DFT results

Within DFT-PBEsol, tetragonal Pd5Ag4Zn (P4/mmm) is found to have a cell volume V of 151.7 Å³, a number of formula units Z of 1 and a volume per atom of 15.17 Å³.